Calculated properties

compound; symmetry; theory; result
Na2(OH)F; P21/m; r2SCAN+rVV10; "electric field gradient Vzz at O 15.4 ×10²¹ V/m²; ηQ(O) 0.10; magnitude of e²qQ/h at the O site 9.52 MHz; maximum oxygen nuclear quadrupole resonance (NQR) frequency 2.85 MHz; electric field gradient Vzz at H 4.71 ×10²¹ V/m²; ηQ(H) 0.05"
Co-In compound CoIn; P6/mmm, No. 191; r2SCAN; "electric field gradient Vzz at Co -3.32 ×10²¹ V/m²; ηQ(Co) 0.90; magnitude of e²qQ/h at the Co site 33.8 MHz; maximum cobalt nuclear quadrupole resonance (NQR) frequency 6.60 MHz"
K2Pb5Cl12; C2/m; r2SCAN+rVV10; "electric field gradient Vzz at K -1.19 ×10²¹ V/m²; ηQ(K) 0.97; magnitude of e²qQ/h at the K site 1.73 MHz; maximum potassium nuclear quadrupole resonance (NQR) frequency 0.993 MHz"
C13H15NO4Zn; P-1, No. 2; r2SCAN+rVV10; "electric field gradient Vzz at N -6.02 ×10²¹ V/m²; ηQ(N) 0.10; magnitude of e²qQ/h at the N site 2.98 MHz; maximum nitrogen nuclear quadrupole resonance (NQR) frequency 2.30 MHz; electric field gradient Vzz at Zn 5.01 ×10²¹ V/m²; ηQ(Zn) 0.76"
Ca-Rh-Sn compound Ca8RhSn2; C2/m, No. 12; r2SCAN; "electric field gradient Vzz at Rh 2.42 ×10²¹ V/m²; ηQ(Rh) 0.32; electric field gradient Vzz at Sn 5.42 ×10²¹ V/m²; ηQ(Sn) 0.97"
Nb2Ti4Ge3N3; C2/c, No. 15; r2SCAN; "electric field gradient Vzz at Nb -1.64 ×10²¹ V/m²; ηQ(Nb) 0.68; magnitude of e²qQ/h at the Nb site 12.7 MHz; maximum niobium nuclear quadrupole resonance (NQR) frequency 2.03 MHz"
Sc-Ag-Ga compound ScAgGa2; P4/mmm, No. 123; r2SCAN; "electric field gradient Vzz at Ga 6.84 ×10²¹ V/m²; ηQ(Ga) 0.15; magnitude of e²qQ/h at the Ga site 28.3 MHz; maximum gallium nuclear quadrupole resonance (NQR) frequency 14.2 MHz"
aluminum americium telluride (Al2AmTe4); P4/nbm, No. 125; r2SCAN+rVV10; "electric field gradient Vzz at Te -23.3 ×10²¹ V/m²; ηQ(Te) 0.50"
magnesium manganese vanadium oxide (Mg30MnVO32); P4/mmm, No. 123; r2SCAN+U; "electric field gradient Vzz at Mn 0.18 ×10²¹ V/m²; ηQ(Mn) 0.00; magnitude of e²qQ/h at the Mn site 1.44 MHz; maximum manganese nuclear quadrupole resonance (NQR) frequency 0.431 MHz; electric field gradient Vzz at V 0.25 ×10²¹ V/m²; ηQ(V) 0.00"
Hf2Co; Fd-3m; r2SCAN; "electric field gradient Vzz at Co 6.10 ×10²¹ V/m²; ηQ(Co) 0.00; magnitude of e²qQ/h at the Co site 61.9 MHz; maximum cobalt nuclear quadrupole resonance (NQR) frequency 13.3 MHz"
calcium actinium tin nitride (CaAcSnN3); Pmmn, No. 59; r2SCAN; "electric field gradient Vzz at Ca 2.80 ×10²¹ V/m²; ηQ(Ca) 0.74; magnitude of e²qQ/h at the Ca site 2.77 MHz; maximum calcium nuclear quadrupole resonance (NQR) frequency 0.558 MHz; electric field gradient Vzz at Ac -18.8 ×10²¹ V/m²; ηQ(Ac) 0.19"
Sr-In-Ga compound Sr5InGa2; I4/mcm, No. 140; r2SCAN; "electric field gradient Vzz at Ga -7.73 ×10²¹ V/m²; ηQ(Ga) 0.02; magnitude of e²qQ/h at the Ga site 32.0 MHz; maximum gallium nuclear quadrupole resonance (NQR) frequency 16.0 MHz"